With r2SCAN+SOC, we obtain for AgPdIn₂Bi₂ in F222 a unit-cell volume of 571.7 Å³ and a number of formula units Z of 4.
Calculations on Ni3AgCu2Al2 in Pmmm with PBEsol yield a volume of the unit cell of 96.31 Å³ and a number of formula units Z of 1.
Calculations on zinc-blende CdSe with r2SCAN yield a unit cell volume (Z = 4) of 230.5 Å³.
Calculations on La₂₄GaAl₇O₄₈ in Cm with HSE06 yield a conventional cell volume of 2480 Å³ and a number of formula units Z of 2.
Calculations on Bi6TiO8(PO4)2 in C2 with HSE06 yield a unit cell volume of 702.5 Å³ and a number of formula units Z of 2.
Calculations on ZnHgS₂ in P3m1 with PBEsol yield a unit cell volume of 177.8 Å³ and a number of formula units Z of 2.
Calculations on Ba₃Sr₂N₂S₂ in Cm with SevenNet-0+D3(BJ) (machine-learned potential) yield a unit-cell volume (18 atoms) of 518.4 Å³.
With r2SCAN, we obtain for TiNb5C4 in R-3m a cell volume V (hexagonal axes, 30 atoms) of 382.8 Å³.
With r2SCAN+U, we obtain for GeVO₃ in R3̄ a volume of the unit cell (hexagonal axes, 30 atoms) of 303.9 Å³.
With r2SCAN+SOC, we obtain for BaSrCdCl6 in Imm2 a volume of the unit cell (18 atoms) of 506.7 Å³ and a volume per atom of 28.15 Å³.
With LDA, we obtain for Mo₂PtRh in Pmm2 a volume of the conventional unit cell of 57.41 Å³, a number of formula units Z of 1 and a volume per atom of 14.35 Å³.
With r2SCAN, we obtain for Li₄Ba₂GeSi in Pmm2 a unit cell volume (8 atoms) of 199.2 Å³.